Computed values

PBEsol, quasi-harmonic to first order, at constant pressure, with the electrons' part, if any gives Fe4GaB4 in Immm a molar heat capacity C_p at 300 K using the PBEsol functional of 173.7 J/(mol K).
PBEsol, quasi-harmonic to first order, at constant pressure, with the electrons' part, if any predicts that Lu₂CSb in P6₃/mmc has a molar heat capacity C_p at 300 K using the PBEsol functional of 91.6 J/(mol K).
PBEsol, quasi-harmonic to first order, at constant pressure predicts that HfOsP in P-62m has a molar heat capacity C_p at 300 K using the PBEsol functional of 70.8 J/(mol K).
PBEsol, quasi-harmonic to first order, at constant pressure, with the electrons' part, if any gives L21 HoCu₂In a molar heat capacity C_p at 300 K using the PBEsol functional of 100.8 J/(mol K).
PBEsol, quasi-harmonic to first order, at constant pressure, with the electrons' part, if any gives NdRu₂B₂ in Fddd a molar heat capacity C_p at 300 K using the PBEsol functional of 103.5 J/(mol K).
PBEsol, quasi-harmonic to first order, at constant pressure, with the electrons' part, if any predicts that skutterudite iridium triphosphide (IrP3) has a molar heat capacity C_p at 300 K using the PBEsol functional of 82.0 J/(mol K).
PBEsol, quasi-harmonic to first order, at constant pressure, with the electrons' part, if any predicts that MoAlB MAB phase in Cmcm has a molar heat capacity C_p at 300 K using the PBEsol functional of 58.5 J/(mol K).
PBEsol, quasi-harmonic to first order, at constant pressure, with the electrons' part, if any gives Ni₃Si₆As₂P₇ in Imm2 a molar heat capacity C_p at 300 K using the PBEsol functional of 380 J/(mol K).
PBEsol, quasi-harmonic to first order, at constant pressure, with the electrons' part, if any gives Hf₃Al₂ in P4₂/mnm a molar heat capacity C_p at 300 K using the PBEsol functional of 120.5 J/(mol K).
PBEsol, quasi-harmonic to first order, at constant pressure, with the electrons' part, if any gives rock-salt tin monotelluride (SnTe) in Fm-3m a molar heat capacity C_p at 300 K using the PBEsol functional of 51.0 J/(mol K). When SnTe (Fm-3m) is measured, the heat capacity is 12 cal/(mol K) (NaCl type, 300 K).
PBEsol, quasi-harmonic to first order, at constant pressure, with the electrons' part, if any gives CsCl-type AuZn a molar heat capacity C_p at 300 K using the PBEsol functional of 52.8 J/(mol K). In the lab, AuZn (Pm-3m) shows a heat capacity of 52.6 J/(mol K) (298 K).
PBEsol, quasi-harmonic to first order, at constant pressure, with the electrons' part, if any predicts that ThUPdPt₅ in P4/mmm has a molar heat capacity C_p at 300 K using the PBEsol functional of 205.6 J/(mol K).
PBEsol, quasi-harmonic to first order, at constant pressure, with the electrons' part, if any gives PbNbS2 in P63/mmc a molar heat capacity C_p at 300 K using the PBEsol functional of 91.2 J/(mol K).
PBEsol, quasi-harmonic to first order, at constant pressure, with the electrons' part, if any predicts that ZrNi4Al8 in I4/mmm has a molar heat capacity C_p at 300 K using the PBEsol functional of 296 J/(mol K).
PBEsol, quasi-harmonic to first order, at constant pressure predicts that tantalum(II) oxide (TaO) in Pm-3m has a molar heat capacity C_p at 300 K using the PBEsol functional of 41.0 J/(mol K).
PBEsol, quasi-harmonic to first order, at constant pressure, with the electrons' part, if any predicts that SrMgTl₂ in Fm-3m has a molar heat capacity C_p at 300 K using the PBEsol functional of 102.8 J/(mol K).